Calculated properties

1. Rb4Pa3NpS12 (Im-3m, #229): r2SCAN+rVV10 E_form -1.73 eV atom⁻¹
2. 2H-MoS2 (P63/mmc), F on S's site next to Se on S's site: HSE (remark: F_S–Se_S(0) has its parts in two layers; F_S–Se_S(-1) has its parts in two layers) trap level Et − Ev (0/−) 1.34 eV, trap depth Ec − Et (0/−) 0.10 eV
3. C26H16N2S2 (P-1, #2): HSE calculated Eg (direct) 2.18 eV, calculated Eg (with SOC) 2.18 eV
4. Rh2MoO6 (P42/mnm), holes: r2SCAN with spin–orbit coupling (remark: The undoped crystal's own electrons and holes change the coefficient by 10 μV/K or more up to 10²¹ per cm³ at 300 K, up to 10²¹ at 600 K and up to 10²¹ at 900 K, and the second set's often at heavier doping and lower temperature too. Those values, of which some even have their sign reversed, hang on the overlap, and on giving electrons and holes the same relaxation time. r2SCAN can close a real gap. HSE06 gives these bands a gap of 0.63 eV) Seebeck coefficient at 600 K and a carrier concentration of 1e+18 cm⁻³ -6 μV/K, Seebeck coefficient at 600 K and a carrier concentration of 1e+19 cm⁻³ -6 μV/K, Seebeck coefficient at 600 K and a carrier concentration of 1e+20 cm⁻³ -3 μV/K, Seebeck coefficient at 600 K and a carrier concentration of 1e+21 cm⁻³ 18 μV/K
5. SrSb2O4 (C2/m, #12), electrons in the conduction band: r2SCAN with spin–orbit coupling Seebeck coefficient at room temperature and a carrier concentration of 1e+18 cm⁻³ -613 μV/K, Seebeck coefficient at room temperature and a carrier concentration of 1e+19 cm⁻³ -416 μV/K, Seebeck coefficient at room temperature and a carrier concentration of 1e+20 cm⁻³ -235 μV/K, Seebeck coefficient at room temperature and a carrier concentration of 1e+21 cm⁻³ -106 μV/K
6. amorphous zirconium-aluminum-oxygen (18.2 at.% Zr, 18.2 at.% Al and 63.6 at.% O), Si_O center, site-to-site average: HSE (remark: this method missed its lab check; a learned potential made the glass) vertical charge transition level above the VBM, charge -1 to 0 3.32 eV, vertical defect level below Ec, charge state -1 to 0 1.92 eV, vertical charge transition level above the VBM, charge -2 to -1 3.05 eV, vertical defect level below Ec, charge state -2 to -1 2.22 eV
7. Li2AgHgF6 (P1, #1): r²SCAN E above hull 58 meV atom⁻¹, cohesive energy per atom 3.27 eV atom⁻¹, D_calc 5.71 g/cm³, formation enthalpy with spin-orbit coupling -2.091 eV atom⁻¹
8. Ba3Rh2In (P21/c): r²SCAN principal EFG component Vzz at the In site 18.8 ×10²¹ V/m², quadrupole asymmetry parameter for indium 0.23, magnitude of the In quadrupole coupling constant 351 MHz, position of the highest-frequency peak in the indium NQR spectrum 58.3 MHz
9. tetragonal Ba4Sb2O(001) deposited on silicon carbide (110) (F-43m): r2SCAN+rVV10 with HSE06 band edges VBO (Ba4Sb2O relative to SiC) 1.82 eV, CBO (Ba4Sb2O relative to SiC) 0.55 eV
10. Pb3TiO6 (Cmc21, #36): r2SCAN with spin–orbit coupling (remark: The undoped crystal's own electrons and holes change the coefficient by 10 μV/K or more up to 10¹⁸ per cm³ at 900 K, and the second set's often at heavier doping and lower temperature too. Those values hang on the gap, and on giving electrons and holes the same relaxation time. r2SCAN usually makes a gap too narrow. HSE06 gives these bands a gap of 1.93 eV) σ/τ (undoped, 900 K) 0.0019 ×10¹⁸ per Ω m s
11. MgLa2Al7 (P-4m2, #115): r2SCAN+SOC density of states within about 0.4 eV of the Fermi energy 0.439 states/eV per atom
12. NaTi2Se3 (P63/mmc), (10-11) surface: r²SCAN surface energy γ 0.57 J/m2